r2SCAN predicts that BaCuO7P2 [P-1, #2] has a hydrostatic pressure coefficient of the energy gap of 10.7 meV/GPa, a theoretical volumetric deformation potential of the energy gap of -0.60 eV, a theoretical logarithmic volume derivative of the minimum direct bandgap of -0.51 eV, a d ln μ/d ln V of the magnetic moment μ of 0.09 and a hydrostatic bulk modulus of 56.6 GPa.

LDA predicts that Co3Si [P63/mmc, #194] has a ΔEf of -0.4 eV/atom.